r²SCAN+rVV10 predicts that orthorhombic ScAlN2(010) [wurtzite (10-10)] on a CaFe2O4-type SrY2O4(001) substrate has an interface separation energy of 1.94 J m-2, a smallest cross-interface atomic separation of 2.08 angstrom and an interface dipole of 0.421 eV.

phonons at Γ and the response to a field (r²SCAN) gives orthorhombic Cu2HgSiTe4 (No. 31) a low-frequency dielectric constant used as input to AMSET of 15.5 and a polar phonon effective energy ħω_eff of 11 meV.

derived from AMSET without the carriers' screening of phonons (r²SCAN's bands fitted to HSE06's, with spin-orbit coupling), and from the phonons' Boltzmann equation (r²SCAN) gives SrZrN2 (R-3m) a maximum p-type thermoelectric figure of merit at 600 K (κ_L scaled from 300 K) of 0.171.

DFT-HSE06 predicts that the Cl interstitial in glassy Hf33.33O66.67 (remark: this method missed its lab check; a learned potential made the glass; only 2 of 6 sites gave a value) has a standard deviation of the vertical -1 → 0 trap level above the valence band edge, taken over sites of 0.15 eV.